Computed values

Ba3La3AsP2Se3 in No. 8 | rev-vdW-DF2 (remark: doubtful: it includes the strain energy of another functional's geometry) | formation energy: -1.8 eV per atom
Ca4CuIn in No. 15 | r2SCAN | unscreened plasma energy of free electrons: 2.45 eV | least unscreened plasma energy over polarisations: 2.35 eV | lowest plasmon: 10.13 eV | plasmonic quality −ε1/ε2 at 633 nm: 0.96 | sunlight absorbed by an opaque piece: 35 % | daylight through a 10 nm film: 44 %
YRh3P in No. 107 | r2SCAN | permittivity at 633 nm (ε1): -0.16 | permittivity at 633 nm (ε2): 22
Ba2CaBi2 in No. 36, T = 300 K | r2SCAN+rVV10 | frequency below which heat is carried in 100 nm grains (50%): 31 cm-1 | frequency below which heat is carried in 100 nm grains (90%): 64 cm-1
CuV2O6 in No. 2 | r2SCAN | bulk modulus: 42 GPa
CoMnPa2O8 in No. 82 | r2SCAN+U shifted to the HSE06 gap | calculated onset above band gap: 0.23 eV | onset of direct absorption at 10 per μm: 3.14 eV | direct absorption at 589 nm: 0.00 per μm | efficiency of an ideal solar cell 0.5 μm thick by direct absorption: 11.6 %
CuZnGaSe3 in Cm, at 600 K | r2SCAN | frequency below which heat is carried (50%): 34 cm-1 | frequency below which heat is carried (90%): 82 cm-1
Rb2WI2Br4 in I4/mmm | HSE06 | calculated least direct gap: 1.18 eV
Sr3AgOsO6 in R-3c | r2SCAN | density: 6.87 g/cm³ | energy above competing phases: 49 meV/atom | cohesive energy: 5.22 eV/atom
AgCuCdSnSe4 in No. 82, point defect v_Cd | r2SCAN+rVV10 with HSE06 band edges (remark: further charges may be stable) | transition level above valence band (-1/-2): 0.22 eV | transition level below conduction band (-1/-2): 0.39 eV
TmAl in No. 57 | r2SCAN | superconducting temperature at other mu star without 4f moments (0.10): 0.45 K | superconducting temperature at other mu star without 4f moments (0.16): 0.00 K
ordered Mg0.5Zn0.5S0.5Se0.25Te0.25 in No. 25, superlattice with a 1 + 1 repeat | GLLB-SC | hole mass (harmonic mean over directions): 0.642 m_e